Calculated properties

Crystal, Symmetry, Theory, Result
Mg4AuHg3, "P4/mmm, #123", r2SCAN meta-GGA, shear modulus 20 GPa; elastic modulus 55 GPa
Zn2(BO3)(OH), "P21, #4", r2SCAN meta-GGA, shear modulus 22.5 GPa; elastic modulus 53.7 GPa; ν 0.20; ρ 3.65 g/cm³; incompressibility K 19.2 GPa; universal anisotropic index 6.2